{"formula": "cubic ScIrCoAl", "sg": "F-43m", "xc": "HSE06", "unit-cell volume (16 atoms) [Å³]": 224.1}
{"formula": "tetragonal (NH4)2OsBr6", "sg": "I4/mmm", "xc": "r2SCAN+rVV10", "volume of the unit cell (34 atoms) [Å³]": 542.0}
{"formula": "CaAl2SiS6", "sg": "Cmce", "xc": "PBEsol", "unit cell volume (80 atoms) [Å³]": 1753, "volume per atom [Å³]": 21.91}
{"formula": "Na3Zn2SbO6", "sg": "C2/m", "xc": "HSE06", "cell volume V [Å³]": 267.6, "number of atoms in the cell": 24}
{"formula": "rhombohedral Ru3PtGa4", "sg": "R-3m", "xc": "r²SCAN", "cell volume (hexagonal axes, 24 atoms) [Å³]": 328.2}
{"formula": "tetragonal YZrN2", "sg": "P4/mmm", "xc": "r2SCAN+rVV10", "conventional cell volume [Å³]": 52.49, "number of atoms in the cell": 4}
{"formula": "monoclinic ordered MgGe0.5Si0.5N2", "sg": "Pc", "xc": "r²SCAN", "volume of the conventional unit cell (16 atoms) [Å³]": 178.5}
{"formula": "Ho2Al", "sg": "Pnma", "xc": "r²SCAN", "volume of the unit cell (Z = 4) [Å³]": 308.0, "volume per atom [Å³]": 25.67}
{"formula": "tetragonal LaRuSi3", "sg": "I4mm", "xc": "PBEsol", "volume of the conventional unit cell [Å³]": 177.0, "number of atoms in the cell": 10}
{"formula": "Co2PtAl4", "sg": "C2/m", "xc": "r²SCAN", "cell volume V (Z = 2) [Å³]": 188.0, "volume per atom [Å³]": 13.43}
{"formula": "cubic TiRuTe", "sg": "F-43m", "xc": "r2SCAN+rVV10", "cell volume [Å³]": 226.1, "number of atoms in the cell": 12}
{"formula": "tetragonal InAl2P2As", "sg": "I-4m2", "xc": "PET-OMat-S (machine-learned potential)", "unit cell volume (Z = 2) [Å³]": 281.4}
{"formula": "tetragonal RbOH", "sg": "P4mm", "xc": "r2SCAN+rVV10", "volume of the unit cell [Å³]": 44.22, "number of atoms in the cell": 3, "volume per atom [Å³]": 14.74}
{"formula": "BaSb2", "sg": "I41/amd", "xc": "r²SCAN", "unit cell volume (12 atoms) [Å³]": 398.2}
{"formula": "orthorhombic Lu3C", "sg": "Immm", "xc": "rev-vdW-DF2", "unit cell volume (Z = 2) [Å³]": 175.6, "volume per atom [Å³]": 21.95}
{"formula": "cubic La2Rh6B", "sg": "Fm-3m", "xc": "PBEsol", "unit cell volume (Z = 4) [Å³]": 565.9}
{"formula": "rhombohedral CdTa27WSi8N40", "sg": "R3m", "xc": "r²SCAN", "unit cell volume (hexagonal axes, Z = 3) [Å³]": 2543}
{"formula": "cubic Co3S4", "sg": "Fd-3m", "xc": "PBE", "unit cell volume (56 atoms) [Å³]": 806.4, "volume per atom [Å³]": 14.40}
{"formula": "rhombohedral Mg2NiCuSnSb", "sg": "R3m", "xc": "r2SCAN+rVV10", "volume of the unit cell (hexagonal axes) [Å³]": 338.0, "number of formula units Z": 3}
{"formula": "orthorhombic Pd9AlIn2", "sg": "Immm", "xc": "PET-MAD-S 1.6 (machine-learned potential)", "unit cell volume [Å³]": 372.7, "number of atoms in the cell": 24}
{"formula": "monoclinic Mn6FePtGe", "sg": "Pm", "xc": "r²SCAN", "volume of the unit cell (Z = 2) [Å³]": 251.8, "volume per atom [Å³]": 13.99}
{"formula": "tetragonal Ti2Rh4Ni2B", "sg": "I4/mmm", "xc": "HISS", "cell volume V [Å³]": 221.7, "number of formula units Z": 2}
{"formula": "Hf3Sc3Ru4Ga2", "sg": "I4/mmm", "xc": "OFR2", "unit cell volume [Å³]": 405.2, "number of atoms in the cell": 24, "volume per atom [Å³]": 16.88}
{"formula": "B1 MgSe", "xc": "r²SCAN", "volume of the conventional unit cell [Å³]": 163.1, "number of atoms in the cell": 8}